Simulation summary

Crystal & Symmetry & Functional & Result \\
\hline
Hf2SiAs3 & P-4m2 & r2SCAN & volume of the conventional unit cell (6 atoms) 108.4 Å³ \\
trigonal TiVCrN$_3$ & P-3m1, No. 164 & PBEsol & volume of the conventional unit cell 105.5 Å³; number of atoms in the cell 12; volume per atom 8.794 Å³ \\